First-principles data

Ba$_2$Mg$_3$Si$_4$ [C2/m] by DFT (r2SCAN) → bulk elastic modulus 49 GPa
Nb3Mn [Immm] by DFT (r2SCAN) → free-carrier plasma energy without interband screening 4.57 eV, smallest principal Drude plasma energy ħω_p 3.76 eV, energy of the lowest-lying plasmon 13.64 eV, plasmonic quality factor −ε$_1$/ε$_2$ at 633 nm 0.37, solar absorptance α$_s$ (opaque) 32 %, luminous transmittance T$_{lum}$ for a 10 nm thin film 17 %
SrSbS$_2$F [P$\bar{1}$], nitrogen substituting for sulfur (N$_{S}$), atomic position 2i: 0.16, 0.38, 0.38 by hybrid DFT (HSE06) (remark: further charges may be stable) → (+/-) CTL above the VBM 1.28 eV, (+/-) CTL below the CBM 0.78 eV
ZrBi [P4/nmm] by r2SCAN+rVV10 → N(E$_F$) 0.55 per eV per atom
AuCrO$_2$ [R$\bar{3}$m] by DFT (r2SCAN) (remark: not the ground state) → total magnetic moment per atom 0.75 μB/atom
ScZrFeNi [P4mm] by DFT (r2SCAN) → worst-axis resistivity scaling figure of merit ρ$_0$ × λ 14.2 ×10⁻¹⁶ Ω m², transport spin polarisation 37 %
C2H8I3NSn [Pna21] by r2SCAN+rVV10 → number of electrons in occupied 5p states per Sn atom 1.5, Sn 5p-band center vs. VBM (occupied states) -2.77 eV, number of electrons in occupied 2p states per C atom 3.1, C 2p-band center vs. VBM (occupied states) -6.28 eV, number of electrons in occupied 5p states per I atom 5.4, I 5p-band center vs. VBM (occupied states) -1.87 eV
CsCrBr3 [C2/c] by r2SCAN+U+rVV10 shifted to the HSE06 gap → real part of the refractive index at 589 nm with the electric field 41° off the a axis 1.85, refractive index at 589 nm for light polarized along b 1.86, RI at 589 nm (43° from the c axis) 1.89